Simulation summary

Crystal; Space group; Case; Method; Result; observed
ordered inverse spinel dizinc titanate; -; P_Zn (4-fold site), 1 in 8; DFT-HSE06; "cell length a 6.025 Å; c-axis lattice parameter 8.595 Å; mean dopant–neighbour distance over the 4 closest atoms 2.014 Å; relative change in volume per atom 2.923 %"; -
SnSTe; I212121; -1% uniaxial strain along [100]; DFT-HSE06; "cell length a 6.042 Å; b lattice parameter 6.696 Å; c-axis lattice parameter 10.59 Å; density 4.315 g/cm3; nearest-neighbor distance averaged over all atoms 2.531 Å; smallest first-neighbour distance of tellurium 2.742 Å"; -
Mn2AuC; R-3m; -; DFT-r2SCAN; "cell length a 2.925 Å; c-axis lattice parameter 19.74 Å"; -
YAB (YAl3B4O12); R32; Ga substituting for Al, 1 in 6; DFT-r2SCAN; "cell length a 9.315 Å; c-axis lattice parameter 7.261 Å; mean dopant–neighbour distance over the 6 closest atoms 1.962 Å; relative change in volume per atom 1.077 %"; -
L12 LaPd3; Pm-3m, #221; -; r2SCAN0; cell length a 4.190 Å; a = 4.233 Å (ordered Cu3Au type)
LaZnHfAs3; P2_1/m, #11; +1.2% uniaxial strain along [001]; DFT-r2SCAN; "cell length a 8.016 Å; b lattice parameter 3.966 Å; c-axis lattice parameter 9.037 Å; density 7.293 g/cm3; nearest-neighbor distance averaged over all atoms 2.646 Å; smallest first-neighbour distance of lanthanum 3.014 Å"; -
In3Ga5P7As; Cm, #8; Ge_Ga (site 2 of 5), 1 in 10; DFT-r2SCAN; "cell length a 27.03 Å; b lattice parameter 3.998 Å; c-axis lattice parameter 6.937 Å; mean dopant–neighbour distance over the 4 closest atoms 2.443 Å; relative change in volume per atom 0.496 %"; -
Pb5S2SeTe2; I4mm, #107; at 2 GPa; DFT-r2SCAN; "cell length a 4.371 Å; c-axis lattice parameter 31.15 Å; density 8.006 g/cm3; nearest-neighbor distance averaged over all atoms 2.941 Å; smallest first-neighbour distance of selenium 2.896 Å; maximum first-shell bond length around selenium 3.091 Å"; -